[r²SCAN with the gap of G₀W₀@r²SCAN, with independent particles] KTaSb2O6 in Pa-3, cubic, gap: G0W0, wavelength: 193, period: 100, width: 30, height: 150: film's refractive index n at 193 nm = 2.51, film's extinction coefficient k at 193 nm = 0.97